Simulation summary

With r²SCAN+D3, we obtain for beta-sodium ferrite a volume of the unit cell of 212.5 Å³ and a number of atoms in the cell of 16. Calculations on AgBiSe<sub>2</sub> (silver bismuth diselenide) (I4<sub>1</sub>/amd, #141) with r²SCAN+rVV10 yield a volume of the unit cell of 392.8 Å³ and a number of formula units Z of 4. With HSE06, we obtain for GaTaN<sub>2</sub> (R3m, #160) a volume of the unit cell (hexagonal axes, 12 atoms) of 131.5 Å³ and a volume per atom of 10.96 Å³. With PET-OMat-S (machine-learned potential), we obtain for Ti<sub>4</sub>HfSiN<sub>2</sub> (P-6m2, #187) a volume of the unit cell (8 atoms) of 109.1 Å³. Calculations on Au<sub>3</sub>Zn (I4/mmm, #139) with LDA yield a volume of the unit cell of 128.3 Å³ and a number of formula units Z of 2. With r²SCAN+rVV10, we obtain for BeSnAs<sub>2</sub> (Pna2<sub>1</sub>, #33) a volume of the unit cell of 351.5 Å³ and a number of formula units Z of 4. Calculations on Ga<sub>2</sub>Al<sub>2</sub>N<sub>3</sub>P (Cmm2, #35) with PBEsol yield a volume of the unit cell of 207.3 Å³, a number of atoms in the cell of 16 and a volume per atom of 12.96 Å³. Calculations on Ti<sub>3</sub>Te (Pm-3n, #223) with MS-PBEl yield a volume of the unit cell (8 atoms) of 139.4 Å³ and a volume per atom of 17.42 Å³. Calculations on B6 Cu1 S3 (No. 148) with PBE yield a volume of the unit cell (hexagonal axes, 60 atoms) of 733.2 Å³ and a volume per atom of 12.22 Å³. With AM05, we obtain for AgCu (P4/mmm, #123) a volume of the unit cell of 28.09 Å³ and a number of atoms in the cell of 2. With r²SCAN+D3(BJ)-ATM+SOC, we obtain for ZrSe (Cmcm, #63) a volume of the unit cell of 158.0 Å³ and a number of atoms in the cell of 8. With r²SCAN, we obtain for HfNiSn (P42/mmc) a volume of the unit cell of 228.7 Å³, a number of atoms in the cell of 12 and a volume per atom of 19.06 Å³. Calculations on Mn<sub>5</sub>Co (Cmmm, #65) with PBEsol (remark: doubtful) yield a volume of the unit cell of 127.0 Å³ and a number of atoms in the cell of 12. Calculations on WSnS<sub>4</sub> (P3m1, #156) with rev-vdW-DF2 yield a volume of the unit cell (6 atoms) of 123.1 Å³. With PET-OMat-S (machine-learned potential), we obtain for Pb<sub>4</sub>Sn<sub>3</sub>Se<sub>2</sub>Te<sub>5</sub> (R3m, #160) a volume of the unit cell (hexagonal axes, 42 atoms) of 1380 Å³. Calculations on Nb<sub>3</sub>CuAu<sub>2</sub>Zn<sub>6</sub> (Cmmm, #65) with HSE06 yield a volume of the unit cell of 372.6 Å³, a number of formula units Z of 2 and a volume per atom of 15.53 Å³.